| Formula | Symmetry | Case | Theory | Surface electron affinity [eV] |
|---|---|---|---|---|
| InO9Ta3 (1 0 2) | P21/m, No. 11 | 2 O termination above O, from the bulk band edges | r2SCAN | 3.96 |
| Ba2LaFe3O9 | P-3m1 | (10-11) surface, ending in FeO2 over LaO, FeO2 and BaO, from the bulk band edges | r2SCAN | 4.41 |